formula	space group	functional	result
interface between cobalt (0001) and zinc gallate (001)	-	r²SCAN+rVV10	interfacial spacing d 1.74 Å
K3LiIrO4	No. 15	DFT (r2SCAN)	abs(m_spin) on Ir (SOC) 1.13 μB; abs(m_spin) on O (SOC) 0.26 μB